First-principles data

Crystal; Space group; System; Method; Remark; Result
C13H8N4S4; C2/c; -; r2SCAN+rVV10 shifted to the HSE06 gap; -; "onset of direct absorption at 1 per μm 3.23 eV; calculated onset above band gap 0.03 eV; onset of direct absorption at 10 per μm 3.34 eV; direct absorption at 589 nm 0.00 per μm; efficiency of an ideal solar cell 0.5 μm thick by direct absorption 2.6 %"
Ag₂HgSnTe₃S; Cm; tellurium-on-sulfur antisite (Te_S), in the growth limit that most favours this defect; r2SCAN+rVV10 with HSE06 band edges; Its formation energy is below zero at every Fermi level, so either the crystal takes up this defect in bulk, or a competing phase that would limit it isn't listed; formation energy with Fermi level in mid gap -0.11 eV
CaLaPd2; P4/mmm; -; r2SCAN; -; "mean Bader basin volume (Ca) 14.2 Å³; mean Bader basin volume (La) 21.5 Å³; mean Bader basin volume (Pd) 28.7 Å³"
C26H36CoN2O14; P-1; -; r2SCAN+rVV10; -; site moments (Co) 2.59 μB
Heusler Co₂VGa; -; neutral gallium-site vacancy (v_Ga), Ga-rich regime; r2SCAN; -; unrelaxed formation energy 3.84 eV
Ti₄N₅; I4/m; -; r2SCAN; -; "mean Bader charge (Ti) 2.01 e; mean Bader charge (N) -1.61 e"
CaMgIr; Pnma; -; r2SCAN; -; "electrons per atom (filled shells, Ir 5d) 8.9; band centre from the Fermi level (filled shells, Ir 5d) -1.57 eV"
SrFe(SeO4)2; P-1; -; r2SCAN+U and HSE06; -; "electronic permittivity 3.10; ionic permittivity 7.92; refractive index 1.76; birefringence 0.051; reflectance below the gap 0.076; electronic polarisability 15.3 Å³ per formula unit"